Compound	Symmetry	Case	Method	Result
Ba4Ge3O10	I4/mmm, no. 139	+0.75% uniaxial strain along [110]	DFT-HSE06	mean transverse strain -0.147 %
Ba2CoSi2O7	P-421m, no. 113	neutral O vacancy (VO), site 8f at 0.08 0.2 0.82, O-rich	r²SCAN+U	change of net moment 0.0 μB
CaV2O4	P21/c, no. 14	O 1s core level, reference: IrO2, in space group 136	DFT-r2SCAN	binding energy from the valence band top 530.11 eV; binding energy shift 0.11 eV; initial state part of the shift -0.98 eV; screening part of the shift 1.10 eV
BaCe2O4	Pnma, no. 62	-	r²SCAN+U	bulk modulus 97 GPa
hexagonal boron nitride	-	Ba incorporated on the B sublattice (BaB)	DFT-HSE06	zero phonon line (electron capture at charge 0) 3.39 eV; mean phonon energy (electron capture at charge 0) 104 meV
SrLa2CoO6	Cmcm, no. 63	-	r²SCAN+U	density 5.53 g/cm³; energy above competing phases 42 meV/atom
NbV2	Fd-3m, no. 227	-	PBEsol+SOC	density of states within about 0.2 eV of the Fermi level 1.507 states/eV per atom
Cs2Nb4O11	Imma, no. 74	-	DFT-r2SCAN	hole mass (along a) 3.4 m_e; hole mass (along c) 30 m_e